Computed values

[r2SCAN+rVV10] EuTl2As2 (space group No. 166): enthalpy of formation = -0.54 eV atom⁻¹
[r2SCAN] silver hexacyanoiridate(III) (space group No. 12): calculated density = 3.96 g/cm3, energy above the convex hull of competing phases = 305 meV/atom, atomisation energy per atom = 5.34 eV atom⁻¹
[r2SCAN] C14 Laves phase Na2Ba (space group No. 194): enthalpy of formation = -0.02 eV atom⁻¹
[PBE] wurtzite-derived magnesium germanium nitride: ε_s = 9.5
[spin-polarised G0W0 from HSE06 (with PBE+U's spin-orbit coupling added)] manganese(I) fluoride (space group No. 166), start: HSE06: HSE06+G0W0 band gap with spin-orbit coupling = 1.97 eV, energy separation between spin-up and spin-down conduction band minima from one-shot GW on HSE06 with spin-orbit interaction = 0.00 eV, energy of the lowest unoccupied d state above the CBM (G0W0 on HSE06, with SOC) = 0.84 eV
[r2SCAN] LiV3N4 (space group No. 65), no spin: calculated density = 5.36 g/cm3, atomisation energy per atom = 5.51 eV atom⁻¹, DOS at E_F = 0.483 per eV per atom
[r2SCAN+rVV10] rock-salt manganous sulfide: conduction-band density of states effective mass = 4.27 m_e, smallest principal value of the conduction-band effective mass tensor = 1.51 m_e, largest principal value of the conduction-band effective mass tensor = 1.51 m_e, interband spacing to the next-higher band at the electron band edge = 0.90 eV, hole density-of-states effective mass = 0.87 m_e, m_h* along the lightest direction = 0.43 m_e
[r2SCAN] copper(II) aluminate spinel (remark: the magnetic order is undecided): highest magnetic moment on any atom = 0.69 μB, saturation magnetisation μ_0M_s = 0.00 T, magnitude of the spin polarisation of the Fermi-level density of states = 0.0 %